- LiCuLa₂Si₂ in Amm2, no. 38: PBEsol unit cell volume (Z = 2) 256.6 Å³
- wurtzite MgTe in P63mc: r²SCAN unit cell volume 134.9 Å³, number of formula units Z 2
- Mg3Cd2ZnO6 in C2/m: PBE unit cell volume (Z = 2) 265.4 Å³, volume per atom 11.06 Å³
- Hf₃GeSn₂ in P-6m2, no. 187: PBE unit cell volume (6 atoms) 140.7 Å³, volume per atom 23.45 Å³
- ordered Hf₀.₅Ti₀.₅O₂ in P-4m2, no. 115: PBE unit cell volume (6 atoms) 63.91 Å³
- Pt₅TiSb in P4/mmm, no. 123: r²SCAN unit cell volume 118.8 Å³, number of formula units Z 1
- RbBrF in I4/mmm: LDA unit cell volume 291.3 Å³, number of atoms in the cell 12
- Zn2PBr in P3m1: PBE+D3(BJ) unit cell volume (Z = 1) 93.68 Å³
- Nb₁₁PdSr₈BaTl₃O₄₀ in Pm, no. 6: r2SCANh unit cell volume 913.9 Å³, number of atoms in the cell 64
- Cs2Rb2AuBr3 in Cmmm: BEEF-vdW unit cell volume 786.5 Å³, number of formula units Z 2
- Pt₃Au in I4/mmm, no. 139: r²SCAN unit cell volume 126.4 Å³, number of atoms in the cell 8
- Ti11Ta9Ge6C16Sb2 in R-3m: PBEsol unit cell volume (hexagonal axes) 1663 Å³, number of atoms in the cell 132, volume per atom 12.60 Å³
- α-NiMoO4 in C2/m: HSE06 unit cell volume (48 atoms) 587.8 Å³, volume per atom 12.25 Å³
- fluorite-type Al₂Pt in Fm-3m, no. 225: r²SCAN unit cell volume (12 atoms) 205.3 Å³
- SnSSe in Cm, no. 8: PBE+D3(BJ) unit cell volume (18 atoms) 431.4 Å³, volume per atom 23.97 Å³
- PtV2SnS8 in P2/m: HSE06+D3(BJ) unit cell volume (Z = 1) 220.2 Å³, volume per atom 18.35 Å³
- URu2Si2 in I4/mmm: PBEsol (remark: not the ground state) unit cell volume 159.0 Å³, number of formula units Z 2
- Hf₂TeS₃Cl₄ in Cm, no. 8: r2SCAN+D3(BJ) unit cell volume 485.1 Å³, number of formula units Z 2, volume per atom 24.25 Å³
- Ir₃NiSb₈ in P2/m, no. 10: r²SCAN unit cell volume 268.6 Å³, number of formula units Z 1
- PtNiFe₂ in I4/mmm, no. 139: r²SCAN unit cell volume (8 atoms) 100.8 Å³, volume per atom 12.60 Å³
- In₄BAs₄Sb in R3m, no. 160: LDA unit cell volume (hexagonal axes, 30 atoms) 778.8 Å³
- rock-salt LaSe in Fm-3m: r²SCAN unit cell volume 227.8 Å³, number of formula units Z 4
- InAuS₂ in I-42d, no. 122: HSEsol+SOC unit cell volume 371.5 Å³, number of formula units Z 4
- ErTlSeTe in R3m: PBE unit cell volume (hexagonal axes) 385.0 Å³, number of atoms in the cell 12